Calculated properties

1. NiSc (space group Pm-3m, No. 221): r²SCAN, quasi-harmonic to first order, at constant pressure, with the electrons' part, if any constant-pressure heat capacity Cp at room temperature computed with the r2SCAN functional 49.0 J/(mol K)